{"compound": "Hf3C2Te", "space_group": "P6_3/mmc", "method": "r²SCAN+rVV10", "bulk elastic modulus [GPa]": 179}
{"compound": "matlockite-type BaClF", "space_group": "P4/nmm", "method": "PBE0", "bulk elastic modulus [GPa]": 43, "lab value": "bulk modulus = 62 GPa"}
{"compound": "Sc3Ga2Ge3", "space_group": "I4cm", "method": "r²SCAN", "bulk elastic modulus [GPa]": 86}
{"compound": "SrZnO2", "space_group": "Pnma", "method": "r²SCAN", "bulk elastic modulus [GPa]": 104}
{"compound": "Pd5Al3", "space_group": "Cmmm", "method": "r²SCAN", "bulk elastic modulus [GPa]": 177}
{"compound": "NbFe2In", "space_group": "Fm-3m", "method": "PET-OMat-S (machine-learned potential)", "bulk elastic modulus [GPa]": 180}
{"compound": "Ir2ZnAl", "space_group": "P4_2/mmc", "method": "MACE-MPA-0 (machine-learned potential)", "bulk elastic modulus [GPa]": 232}
{"compound": "MgHfPdIn", "space_group": "F-43m", "method": "HSE06", "bulk elastic modulus [GPa]": 103}
{"compound": "ZrTiAg", "space_group": "P4/nmm", "method": "MACE-MPA-0 (machine-learned potential)", "bulk elastic modulus [GPa]": 97}
{"compound": "Lu4NO3", "space_group": "Pm-3m", "system": "lattice parameters set to Sc4NO3 values", "method": "r²SCAN", "bulk elastic modulus [GPa]": 334}
{"compound": "CaV2O4", "space_group": "Fddd", "method": "r²SCAN+U", "bulk elastic modulus [GPa]": 114}
{"compound": "C4H20B4F2N2O6", "space_group": "P-1", "system": "at 3 GPa", "method": "rVV10", "bulk elastic modulus [GPa]": 34}